Calculated properties

## orthorhombic Mo7Co (Cmmm)
DFT-PBEsol results
volume of the unit cell: 236.8 Å³
number of formula units Z: 2

## AuVO2 (Ama2)
PBE+U results
volume of the unit cell (Z = 8): 415.7 Å³
volume per atom: 12.99 Å³